HSE06 gives a neutral O vacancy in CaAs2O6 in P-31m (O-rich) a formation enthalpy of 4.18 eV. r²SCAN predicts that NiAuGe₂ in No. 164 has a V/N of 16.2 A^3/atom. HSE06 predicts that Sn_Ge–B_Ge in zinc blende SiGe in No. 216 (long-range-ordered alloy) (remark: B_Ge–Sn_Ge(-1) can rearrange into a lower defect; Sn_Ge(0) can rearrange into a lower defect) has a binding energy (isolated defects minus complex) for (B_Ge-Sn_Ge)⁻ from B_Ge⁻ + Sn_Ge⁰ of 0.06 eV. HSE06 gives Hᵢ–N_O in zircon-type hafnium silicate a metastable (+/2+) level relative to the valence band maximum of 1.20 eV, a metastable (+/2+) level's depth below the conduction band minimum of 6.04 eV, a metastable (0/+) level relative to the valence band maximum of 1.14 eV, a metastable (0/+) level's depth below the conduction band minimum of 6.10 eV, a metastable (-/0) level relative to the valence band maximum of 7.19 eV and a metastable (-/0) level's depth below the conduction band minimum of 0.05 eV. r2SCAN+rVV10 with HSE06 band edges gives Al₃Sc(111) on top of Ti-terminated PbTiO₃(100) an E_c − E_F at the interface of 0.27 eV. r²SCAN predicts that BaGe₂F₆ in No. 15 has an energy above the hull (EAH) of 60 meV per atom, an E_coh per atom of 4.61 eV atom⁻¹ and a ρ_calc of 4.12 g/cm^3. r²SCAN predicts that Cs₄PbMg₃F₁₂ in No. 166 has an energy separation between the two highest valence bands of 1.16 eV. PBEsol gives Zr_Ta (site 1 of 2) in TiTaC in No. 160 (1 out of 8) a density of states N(E) averaged over approximately E_F ± 0.4 eV of 0.644 states/eV per atom. r2SCAN+rVV10 with HSE06 band edges gives Cl_S in SrSbS₂F in No. 2 (2i site at (0.22, 0.96, 0.19), under the growth conditions most favorable for the defect) (remark: further charges may be stable) a formation energy E_f of the defect with charge +1 for a Fermi level at the top of the valence band of -0.92 eV and a formation energy E_f of the defect with charge -1 for a Fermi level at the top of the valence band of 2.92 eV. r2SCAN+rVV10 predicts that LiGaSnSe₄ in No. 82 has a Li-site V_zz of 0.036 ×10²¹ V/m², a (V_xx − V_yy)/V_zz at the Li site of 0.00, a Li quadrupolar coupling constant C_Q (absolute value) of 0.035 MHz, a frequency of the uppermost Li NQR line of 0.018 MHz, a Ga-site V_zz of 1.63 ×10²¹ V/m² and a (V_xx − V_yy)/V_zz at the Ga site of 0.00. r²SCAN gives ScW₅Mo₆ in No. 71 a formation energy of 0.01 eV atom⁻¹. r²SCAN gives Zr₂InC MAX phase in No. 194 an occupation n_4d per Zr atom of 2.9, a zirconium 4d band centre (filled states only, Fermi level at zero) of -2.34 eV, an occupation n_5s per In atom of 1.2, an indium 5s band centre (filled states only, Fermi level at zero) of -5.14 eV, an occupation n_5p per In atom of 2.2 and an indium 5p band centre (filled states only, Fermi level at zero) of -2.14 eV.